Simulation summary

At the PBEsol level, LiMnBi (P4/nmm) (remark: not the ground state) shows a density of states within about 0.2 eV of the Fermi level of 0.707 states/eV per atom, a spin polarisation near the Fermi level of -42.08 %, a shear modulus (Hill average) of 9.95 GPa, a Young's modulus (Hill average) of 27.02 GPa, an elastic constant C11 of 50.75 GPa and an elastic constant C12 of 16.40 GPa.